Compound & Space group & System & Theory & Remark & Result \\
\hline
VTiHfN$_{3}$ & P3m1 & - & r2SCAN & - & lowest optical-branch frequency at the BZ center (negative for an imaginary mode) 135.5 cm-1 \\
PtRhMnHf & I$\bar{4}$m2 & - & r2SCAN & - & ħω_p 5.81 eV; √⟨v_F²⟩ 6.93 ×10⁵ m/s; ρ$_{0λ}$ product 10.5 ×10⁻¹⁶ Ω m²; ω$_{p}$,min 3.10 eV; ω$_{p}$,max 6.77 eV; resistivity × MFP along the best axis 7.74 ×10⁻¹⁶ Ω m² \\
Ta$_{3}$La$_{2}$O$_{8}$S$_{2}$ & Pnnm & at 300 K & r2SCAN & - & a-axis phonon thermal conductivity κ$_{ph}$ 4.5 W m-1 K-1; κ$_{ph}$ ∥ b 3.1 W m-1 K-1; κ$_{lat}$ (c axis) 5.7 W m-1 K-1 \\
Al$_{2}$InAs$_{3}$ & Cc & H at an interstitial site & DD-RSH-CAM & - & transition level (+/-) above E$_{v}$ 1.11 eV; transition level (+/-) below E$_{c}$ 1.06 eV \\
MnCuTl$_{2}$Cl$_{6}$ & I4/m & - & r2SCAN+U & - & magnetic moment per atom 0.4 Bohr magnetons per atom \\
lithium aluminium sulfate (LiAl(SO$_{4}$)$_{2}$) & C2/m & - & r2SCAN & - & hole effective mass along [010] 1.4 m0; hole effective mass m$_{h}$* at 19° to the [101] axis 1.9 m0; hole effective mass m$_{h}$* at 10° to the [10$\bar{1}$] axis 6.0 m0 \\
ZnSr$_{2}$N$_{2}$ & I4/mmm & missing N atom, in the growth that favours it most & r2SCAN with HSE06 band edges & further charges may be stable & formation energy for E$_{F}$ in the middle of the band gap -0.18 eV \\
Rb$_{2}$PBr$_{5}$ (1 0 0) surface & I4mm & 11.6 Å film & PBEsol & - & computed lowest direct band-gap energy E$_{dir}$ 2.284 eV \\
2H-molybdenum(IV) sulfide & - & - & G₀W₀@r2SCAN (with r2SCAN's spin-orbit coupling added) & - & computed min. direct gap (G0W0, incl. SOC) 2.02 eV; computed E$_{g}$,dir − E$_{g}$ (G0W0+SOC) 0.62 eV \\
La2Te5 & Cmcm & (010) surface & r2SCAN+rVV10 & - & surface energy 0.2 J/m2 \\
Sn$_{2}$PdZr$_{6}$ & P$\bar{6}$2m & - & r2SCAN & metallic, and in good metals electrons carry most of the heat & Pugh ratio (K/G) 2.14; longitudinal sound velocity 5.05 km s⁻¹; speed of sound (transverse waves) 2.71 km s⁻¹; average elastic wave velocity v$_{m}$ 3.03 km s⁻¹; Debye temp. 321 K; glass limit of κ$_{lat}$ 0.74 W m-1 K-1 \\
ZrFe$_{2}$Ba$_{3}$O$_{8}$ & P$\bar{3}$m1 & - & r2SCAN+U & - & mean atomic volume 16 Å^3/atom \\
CsHTe & Amm2 & - & r2SCAN+rVV10 & - & computed lowest direct bandgap including spin-orbit interaction 0.93 eV \\
AgCu$_{3}$Sc$_{4}$ & P4/mmm & - & r2SCAN & metallic, and in good metals electrons carry most of the heat & Pugh ratio (K/G) 2.25; longitudinal sound velocity 5.16 km s⁻¹; speed of sound (transverse waves) 2.72 km s⁻¹; average elastic wave velocity v$_{m}$ 3.05 km s⁻¹; Debye temp. 348 K; glass limit of κ$_{lat}$ 0.87 W m-1 K-1 \\
PuInRb$_{2}$Cl$_{6}$ & P2$_{1}$/c & - & r2SCAN+rVV10 & - & conduction-band effective mass 24.00 m0 \\
Ti$_{2}$ScB$_{4}$C & R$\bar{3}$m & - & r2SCAN & - & magnetic moment per atom 0.0 Bohr magnetons per atom \\